compound; method; remark; electronic dielectric constant; static dielectric constant
amorphous 92SiO₂–8TiO₂ (mol%); r2SCAN+rVV10; a learned potential made the glass; 2.25; 4.14
amorphous 62Nb₂O₅–38La₂O₃ (mol%); r2SCAN+rVV10; a learned potential made the glass; 4.42; 23.0
a-Ge₃₁Se₆₉; r2SCAN+rVV10; a learned potential made the glass; 6.23; 8.93
amorphous 75SiO₂–25ZrO₂ (mol%); r2SCAN+rVV10; a learned potential made the glass; 2.59; 6.59
amorphous 43.9Al₂O₃–44.6MgO–11.5SiO₂ (mol%); r2SCAN+rVV10; a learned potential made the glass; 2.78; 9.10
amorphous 69.3HfO₂–30.7Al₂O₃ (mol%); r2SCAN+rVV10; a learned potential made the glass; 3.73; 15.3
amorphous Sb36As14Se50; r2SCAN+rVV10; a learned potential made the glass; 11.1; 28.3
amorphous 42.6Ta₂O₅–21.3Ga₂O₃–36.1ZnO (mol%); r2SCAN+rVV10; a learned potential made the glass; 4.05; 17.0
a-Si₄₆H₃₅N₁₉ (density 1.956 g/cm³); r2SCAN+rVV10; a learned potential made the glass; 6.25; 8.28
amorphous 57In₂O₃–33Ga₂O₃–10Al₂O₃ (mol%); r2SCAN+rVV10; a learned potential made the glass; 4.03; 13.8
a-Ge₂₅Si₈Se₅₃Te₁₄; r2SCAN+rVV10; a learned potential made the glass; 7.47; 11.1
a-SiO₀.₁₈₁N₁.₂₁₃; r2SCAN+rVV10; a learned potential made the glass; 3.94; 8.13
amorphous Zr32Ta27Al26Hf15 oxide; r2SCAN+rVV10; a learned potential made the glass; 4.20; 18.5
a-N₄₀Si₃₅H₂₅ (density 2.062 g/cm³); r2SCAN+rVV10; a learned potential made the glass; 3.35; 5.66
amorphous Al54B26Si20 oxynitride with 50% N; r2SCAN+rVV10; a learned potential made the glass; 3.35; 8.03